Calculated properties

[r2SCAN+rVV10] WCoBa2O6 [Fm-3m]: volume of the unit cell (40 atoms) = 525.6 Å³
[DFT-PBE] Cu4NaS3 [P4/mmm]: volume of the unit cell = 132.8 Å³, number of atoms in the cell = 8
[DFT-r2SCAN] BaCa2Sn2O7 [Cmc21]: volume of the unit cell = 665.8 Å³, number of formula units Z = 4
[DFT-HSE06] Ga3AlNbZr [R3m]: volume of the unit cell (hexagonal axes, 18 atoms) = 292.0 Å³
[MACE-MPA-0+D3(BJ) (machine-learned potential)] Ga4PbCa3O10 [P1]: volume of the unit cell (Z = 1) = 228.5 Å³
[DFT-r2SCAN] ScCuGa [Imm2]: volume of the unit cell = 197.0 Å³, number of formula units Z = 4, volume per atom = 16.42 Å³
[DFT-PBE] LaMg2SbO6 [R-3]: volume of the unit cell (hexagonal axes) = 406.8 Å³, number of formula units Z = 3, volume per atom = 13.56 Å³
[PET-OMat-S (machine-learned potential)] NbTa2SiC4 [P3m1]: volume of the unit cell (8 atoms) = 107.1 Å³
[rVV10] 4H-CdI2: volume of the unit cell = 219.3 Å³, number of atoms in the cell = 6, volume per atom = 36.55 Å³
[HSEsol] Sn7Mg8BAs16 [I-4]: volume of the unit cell = 1653 Å³, number of atoms in the cell = 64
[DFT-PBEsol] CoNiGeSi [Pmm2]: volume of the unit cell (Z = 1) = 47.28 Å³, volume per atom = 11.82 Å³
[WC] SnTi2Mg [P4/mmm]: volume of the unit cell (4 atoms) = 73.70 Å³
[SG4] GaIn3AsPSb2 [Cm]: volume of the unit cell = 462.6 Å³, number of formula units Z = 2
[r2SCAN+SOC] RbLiCdF6 [P312]: volume of the unit cell (Z = 1) = 151.9 Å³
[PBE+D3(BJ)] GaSe [Fm-3m]: volume of the unit cell = 162.2 Å³, number of formula units Z = 4
[r2SCAN+rVV10] InBe3PS3 [R3m]: volume of the unit cell (hexagonal axes) = 411.6 Å³, number of formula units Z = 3
[PBE+U] HgMn4V3O12 [R-3]: volume of the unit cell (hexagonal axes) = 651.6 Å³, number of formula units Z = 3, volume per atom = 10.86 Å³
[PBE+D3(BJ)] Al2AsN [P4/mmm]: volume of the unit cell (Z = 1) = 54.14 Å³
[DFT-PBEsol] TiMn2Mg2 [I4/mmm] (remark: doubtful): volume of the unit cell (Z = 2) = 157.3 Å³, volume per atom = 15.73 Å³
[r2SCAN+rVV10] ZnHfMg [I4mm]: volume of the unit cell (Z = 2) = 111.9 Å³
[DFT-r2SCAN] Cu7Co5 [Cmmm]: volume of the unit cell = 270.6 Å³, number of atoms in the cell = 24
[r2SCAN+rVV10] YZr2NbFe8 [P-4m2]: volume of the unit cell (12 atoms) = 177.8 Å³
[DFT-PBEsol] Ge2ScSbTe5 [Cm]: volume of the unit cell = 522.1 Å³, number of formula units Z = 2
[DFT-r2SCAN] NiPuP [P63/mmc]: volume of the unit cell = 104.1 Å³, number of formula units Z = 2
[r2SCANh] Ga7Al24SbN32 [Cm]: volume of the unit cell = 1376 Å³, number of formula units Z = 2
[rev-vdW-DF2] Au6BBi2 [Fm-3m]: volume of the unit cell (Z = 4) = 685.3 Å³
[DFT-PBEsol] gray As: volume of the unit cell (hexagonal axes, 6 atoms) = 125.1 Å³
[DFT-PBE] W2MoO9 [P4/mmm]: volume of the unit cell = 169.0 Å³, number of formula units Z = 1, volume per atom = 14.08 Å³
[DFT-HSE06] AlGa3N3Sb [R3m]: volume of the unit cell (hexagonal axes) = 356.0 Å³, number of formula units Z = 3
[DFT-r2SCAN] MgHg2Te3 [P-3m1]: volume of the unit cell = 167.8 Å³, number of atoms in the cell = 6, volume per atom = 27.96 Å³
[r2SCANh] Pt3Sr2O8 [R-3m]: volume of the unit cell (hexagonal axes, Z = 3) = 552.6 Å³
[DFT-r2SCAN] cubic antiperovskite Na3HTe: volume of the unit cell = 105.2 Å³, number of formula units Z = 1